Formula & Symmetry & Method & Result \\
\hline
LiAlS2 & R-3m & vdW-DF2 & cell volume V (hexagonal axes) 247.0 Å³; number of formula units Z 3 \\
ScMn2Al5 & I4/mmm & r²SCAN & cell volume V (16 atoms) 247.5 Å³ \\